Computed values

1. InSb3S2Se2Te2 (space group Cm): r²SCAN+D3(BJ) unit cell volume 560.2 Å³, number of atoms in the cell 20, volume per atom 28.01 Å³
2. Re3Si2Te6 (space group P-31c): PBEsol unit cell volume 496.3 Å³, number of atoms in the cell 22
3. WFe3 (space group P4/mmm): BEEF-vdW unit cell volume (4 atoms) 50.63 Å³, volume per atom 12.66 Å³
4. V5Ru (space group Cmmm): optPBE-vdW unit cell volume (12 atoms) 160.6 Å³
5. SiGeO4 (space group P1): rigid-ion Morse (force field) (remark: doubtful) unit cell volume 241.4 Å³, number of formula units Z 3, volume per atom 13.41 Å³
6. In6PBi4Sb (space group P3m1): LAK unit cell volume 461.7 Å³, number of atoms in the cell 12
7. Bi2InO4Cl (space group P4/mmm): r2SCAN unit cell volume 129.6 Å³, number of formula units Z 1
8. Mg6CrN5 (space group P6_3/mcm): r2SCAN unit cell volume 296.4 Å³, number of formula units Z 2
9. RbHSe (space group P2_1/m): r2SCAN unit cell volume (Z = 2) 176.3 Å³
10. Sb2Se2S (space group Pnma): r²SCAN+rVV10 unit cell volume (Z = 4) 543.2 Å³
11. cubic Laves phase TiCr2: HISS unit cell volume (24 atoms) 307.3 Å³, volume per atom 12.80 Å³
12. NbMoMn3P5 (space group P6_3mc): r²SCAN+rVV10 unit cell volume 283.4 Å³, number of formula units Z 2